Crystal	Space group	Functional	Result
SrHf(AsO4)2	C2/m	r²SCAN	mean Bader charge (Sr) 1.72 e; mean Bader charge (Hf) 2.81 e; mean Bader charge (As) 2.86 e; mean Bader charge (O) -1.28 e
CrPd5Pt2	Pbam	r²SCAN	mean Bader charge (Cr) 1.13 e; mean Bader charge (Pd) -0.05 e; mean Bader charge (Pt) -0.43 e
Be3Mn4O12Si3Te	P-43n	r²SCAN+U	mean Bader charge (Be) 1.77 e; mean Bader charge (Mn) 1.43 e; mean Bader charge (Si) 3.32 e; mean Bader charge (O) -1.66 e; mean Bader charge (Te) -1.08 e
ZrTi4Ru	C2/m	r²SCAN	mean Bader charge (Zr) 0.79 e; mean Bader charge (Ti) 0.48 e; mean Bader charge (Ru) -2.71 e